antiperovskite Ca₃SnO (No. 221), valence-band holes / HSE06 + SOC / thermopower S with 1e+18 carriers/cm³ at 900 K 36 μV/K / thermopower S with 1e+19 carriers/cm³ at 900 K 184 μV/K / thermopower S with 1e+20 carriers/cm³ at 900 K 130 μV/K